Ba3Cd2As2F4 (I4/mmm)
functional: derived from HSE06 and from an estimate of the branch point (r2SCAN+rVV10)
shifted branch point energy EBP measured from the valence band edge: -0.08 eV